Computed values

When hexagonal Li3P is calculated with PBEsol, the lowest optical phonon at the zone centre (negative if imaginary) is 128.6 cm⁻¹, the mean lattice thermal conductivity at 300 K is 3.219 W/(m K), the lattice thermal conductivity across the c axis at 300 K is 3.279 W/(m K), the lattice thermal conductivity along the c axis at 300 K is 3.100 W/(m K) and the mean lattice thermal conductivity at 300 K with a single isotope of each element is 3.239 W/(m K). When the Ti-Ta-Ru compound TiTaRu2 [P4/mmm, no. 123] is calculated with PET-MAD-S 1.6 (machine-learned potential), the lowest optical phonon at the zone centre (negative if imaginary) is 126.2 cm⁻¹. When the indium copper oxide InCu7O4 [C2/m, no. 12] is calculated with MACE-MPA-0+D3(BJ) (machine-learned potential), the lowest optical phonon at the zone centre (negative if imaginary) is 25.05 cm⁻¹. When LiBSiO4 [I-4] (-0.8% biaxial strain in the (001) plane) is calculated with PBEsol, the lowest optical phonon at the zone centre (negative if imaginary) is 262.2 cm⁻¹, the mean lattice thermal conductivity at 300 K is 27.81 W/(m K), the lattice thermal conductivity across the c axis at 300 K is 28.02 W/(m K), the lattice thermal conductivity along the c axis at 300 K is 27.41 W/(m K) and the mean lattice thermal conductivity at 300 K with a single isotope of each element is 28.41 W/(m K). We ran SevenNet-0+D3(BJ) (machine-learned potential) on a sheet of CdCl2 (+2% uniaxial strain in its plane, at right angles to a shortest lattice vector) and found that its lowest optical phonon at the zone centre (negative if imaginary) is 109.4 cm⁻¹. We ran PBEsol on antifluorite Li2Se [Fm-3m] (+2% biaxial strain in the (111) plane) and found that its lowest optical phonon at the zone centre (negative if imaginary) is 263.4 cm⁻¹, its mean lattice thermal conductivity at 300 K is 8.081 W/(m K), its lattice thermal conductivity across the c axis at 300 K is 7.875 W/(m K), its lattice thermal conductivity along the c axis at 300 K is 8.493 W/(m K) and its mean lattice thermal conductivity at 300 K with a single isotope of each element is 8.614 W/(m K). When the lithium gold phosphide Li2AuP [P63/mmc, no. 194] (+2.4% biaxial strain in the (0001) plane) is calculated with MACE-MPA-0 (machine-learned potential), the lowest optical phonon at the zone centre (negative if imaginary) is 18.01 cm⁻¹. We ran MACE-MPA-0 (machine-learned potential) on RbSe2 [I4/mmm] and found that its lowest optical phonon at the zone centre (negative if imaginary) is -32.77 cm⁻¹. We ran MACE-MPA-0 (machine-learned potential) on the vanadium aluminum nitride VAlN2 [P-4m2, no. 115] and found that its lowest optical phonon at the zone centre (negative if imaginary) is 182.8 cm⁻¹. We ran PBEsol on the potassium lithium telluride KLiTe [P4/nmm, no. 129] (-1% uniaxial strain along [001]) and found that its lowest optical phonon at the zone centre (negative if imaginary) is 68.96 cm⁻¹, its mean lattice thermal conductivity at 300 K is 2.391 W/(m K), its lattice thermal conductivity across the c axis at 300 K is 2.873 W/(m K), its lattice thermal conductivity along the c axis at 300 K is 1.427 W/(m K) and its mean lattice thermal conductivity at 300 K with a single isotope of each element is 2.490 W/(m K). When tetragonal LaC2 is calculated with r²SCAN, the lowest optical phonon at the zone centre (negative if imaginary) is 282.4 cm⁻¹. When the scandium carbide Sc2C [P-3m1, no. 164] is calculated with PBEsol, the lowest optical phonon at the zone centre (negative if imaginary) is 211.0 cm⁻¹. We ran SevenNet-0 (machine-learned potential) on the niobium zirconium nitride Nb3ZrN4 [P-6m2, no. 187] and found that its lowest optical phonon at the zone centre (negative if imaginary) is 99.60 cm⁻¹. When TaWAl6 [Cmmm] is calculated with r²SCAN, the lowest optical phonon at the zone centre (negative if imaginary) is 82.75 cm⁻¹, the electron-phonon coupling constant λ is 0.542 and the electrons' mean free path at 300 K is 5.945 nm. When OsO2 [P42/mnm] (+3% biaxial strain in the (001) plane, other dimensions held) is calculated with r²SCAN, the lowest optical phonon at the zone centre (negative if imaginary) is 153.7 cm⁻¹. We ran vdW-DF-cx on HfSiC2 [P-4m2, no. 115] and found that its lowest optical phonon at the zone centre (negative if imaginary) is 212.6 cm⁻¹. When the gold sulfide Au2S [Pn-3m, no. 224] (+2% biaxial strain in the (001) plane) is calculated with PBEsol, the lowest optical phonon at the zone centre (negative if imaginary) is 16.72 cm⁻¹. We ran rVV10 on WSTe [P-6m2, no. 187] and found that its lowest optical phonon at the zone centre (negative if imaginary) is 22.80 cm⁻¹. We ran vdW-DF-cx on perovskite KMgF3 [Pm-3m] and found that its lowest optical phonon at the zone centre (negative if imaginary) is 150.5 cm⁻¹. We ran PBEsol on Mg2SiO4 [Fd-3m, no. 227] and found that its lowest optical phonon at the zone centre (negative if imaginary) is 201.9 cm⁻¹, its mean lattice thermal conductivity at 300 K is 31.32 W/(m K) and its mean lattice thermal conductivity at 300 K with a single isotope of each element is 32.24 W/(m K). In the lab, Mg2SiO4 (forsterite, Pnma) shows a thermal conductivity of 5.573 W/(m K). When TaNbMo2 [Fm-3m] is calculated with PET-OMat-S (machine-learned potential), the lowest optical phonon at the zone centre (negative if imaginary) is 178.1 cm⁻¹. When Ca2SbPO6 [Fm-3m, no. 225] (at 8 GPa) is calculated with MACE-MPA-0 (machine-learned potential), the lowest optical phonon at the zone centre (negative if imaginary) is -229.1 cm⁻¹. When Al3AsSb2 [I-4m2, no. 119] is calculated with PBEsol, the lowest optical phonon at the zone centre (negative if imaginary) is 59.89 cm⁻¹, the mean lattice thermal conductivity at 300 K is 27.60 W/(m K), the lattice thermal conductivity across the c axis at 300 K is 30.93 W/(m K) and the mean lattice thermal conductivity at 300 K with a single isotope of each element is 28.08 W/(m K). We ran PBE on chalcopyrite GaAgS2 [I-42d, no. 122] (+3% biaxial strain in the (001) plane, other dimensions held) and found that its lowest optical phonon at the zone centre (negative if imaginary) is 38.21 cm⁻¹. When vacancy-ordered double perovskite Cs2TeCl6 (+2% biaxial strain in the (001) plane, other dimensions held) is calculated with PBEsol, the lowest optical phonon at the zone centre (negative if imaginary) is 32.12 cm⁻¹, the mean electronic relative permittivity is 3.253, the long-wavelength refractive index (mean over directions) is 1.804 and the birefringence (extraordinary less ordinary index) is 0.000. When rocksalt LaTe (-4.5% biaxial strain in the (111) plane) is calculated with PBE, the lowest optical phonon at the zone centre (negative if imaginary) is 144.8 cm⁻¹. When delafossite CuGaO2 [R-3m] (+3.6% uniaxial strain along [0001]) is calculated with PBEsol, the lowest optical phonon at the zone centre (negative if imaginary) is 126.9 cm⁻¹, the mean lattice thermal conductivity at 300 K is 23.64 W/(m K), the lattice thermal conductivity across the c axis at 300 K is 18.91 W/(m K), the lattice thermal conductivity along the c axis at 300 K is 33.10 W/(m K) and the mean lattice thermal conductivity at 300 K with a single isotope of each element is 24.08 W/(m K). When the aluminum nitride AlN (at 10 GPa) is calculated with PBEsol, the lowest optical phonon at the zone centre (negative if imaginary) is 234.9 cm⁻¹, the mean lattice thermal conductivity at 300 K is 400.0 W/(m K), the lattice thermal conductivity across the c axis at 300 K is 409.9 W/(m K), the lattice thermal conductivity along the c axis at 300 K is 380.3 W/(m K) and the mean lattice thermal conductivity at 300 K with a single isotope of each element is 400.6 W/(m K). In the lab, AlN (P63mc) at ambient pressure shows a thermal conductivity of 260 W/(m K) (substrate ceramic) and a thermal conductivity of 170 W/(m K) (packaging material). In the lab, AlN (wurtzite, P63mc) at ambient pressure shows a thermal conductivity of 260 W/(m K). When the Ir-Cu-Al compound IrCuAl2 [P4/mmm, no. 123] (on the lattice of NiCuAl2) is calculated with PET-OMAD-S (machine-learned potential), the lowest optical phonon at the zone centre (negative if imaginary) is 143.8 cm⁻¹. When tetragonal KHF2 is calculated with PET-OMAD-S (machine-learned potential), the lowest optical phonon at the zone centre (negative if imaginary) is 85.14 cm⁻¹. When CsCl-type AlRu (+1.5% shear strain between [110] and [001]) is calculated with PBEsol, the lowest optical phonon at the zone centre (negative if imaginary) is 311.4 cm⁻¹, the electron-phonon coupling constant λ is 0.370 and the electrons' mean free path at 300 K is 8.760 nm. When IrCuGa2 [P4/mmm] is calculated with PBEsol, the lowest optical phonon at the zone centre (negative if imaginary) is 89.60 cm⁻¹.